Simulation summary

Task: estimate the optB88-vdW result for the Ta-Rh compound TaRh (P4/mmm, no. 123).
Answer: unit cell volume 31.90 Å³, number of atoms in the cell 2 and volume per atom 15.95 Å³

Q: What does DFT-PBEsol give for C2SiGe3 (Cm, no. 8)?
A: The unit cell volume is 173.8 Å³ and the number of formula units Z is 2.

Q: What does DFT-PBE give for the cesium titanium sulfide CsTi2S4 (R-3m, no. 166)?
A: The unit cell volume (hexagonal axes, Z = 6) is 1061 Å³.

Task: estimate the DFT-r2SCAN result for the Hf-Li-Au-Hg compound HfLi3AuHg (P3m1, no. 156).
Answer: unit cell volume 110.0 Å³ and number of formula units Z 1

Q: What does DFT-HSE06 give for the barium molybdenum oxide Ba7Mo4O19 (C2/m, no. 12)?
A: The unit cell volume (60 atoms) is 889.2 Å³ and the volume per atom is 14.82 Å³.

Q: What does DFT-PBEsol give for Ra2SO (Imm2, no. 44)?
A: The unit cell volume is 461.4 Å³, the number of atoms in the cell is 16 and the volume per atom is 28.84 Å³.

Task: estimate the DFT-PBEsol result for TaNbSi2 (R-3m).
Answer: unit cell volume (hexagonal axes) 199.0 Å³ and number of formula units Z 3

Q: What does DFT-r2SCAN give for the Pt-Cu-Zn compound Pt3Cu4Zn (Immm, no. 71)?
A: The unit cell volume is 211.2 Å³ and the number of formula units Z is 2.

Task: estimate the DFT-PBEsol result for the hafnium tantalum carbide Hf3Ta3C4 (P3m1, no. 156).
Answer: unit cell volume 139.1 Å³ and number of formula units Z 1

Task: estimate the DFT-r2SCAN result for the barium copper palladium oxide BaCu2Pd4O8 (Cmmm, no. 65).
Answer: unit cell volume 396.3 Å³ and number of formula units Z 2

Q: What does DFT-r2SCAN give for MoP2 (P-6m2)?
A: The unit cell volume (3 atoms) is 49.23 Å³.

Task: estimate the r2SCAN+rVV10 result for CaMgSbCl (R-3m, no. 166).
Answer: unit cell volume (hexagonal axes) 645.4 Å³, number of formula units Z 6 and volume per atom 26.89 Å³

Task: estimate the DFT-PBE result for the ytterbium lead telluride YbPbTe2 (R-3m, no. 166).
Answer: unit cell volume (hexagonal axes, Z = 3) 407.5 Å³ and volume per atom 33.96 Å³

Task: estimate the MACE-MPA-0 (machine-learned potential) result for Sr2Zn2GeSn (P-6m2, no. 187).
Answer: unit cell volume 161.5 Å³ and number of formula units Z 1

Q: What does PBE+D3(BJ) give for VAsF (P3m1, no. 156)?
A: The unit cell volume (Z = 3) is 127.1 Å³.

Task: estimate the DFT-PBEsol result for Ge3C (P6_3mc, no. 186).
Answer: unit cell volume (Z = 2) 136.8 Å³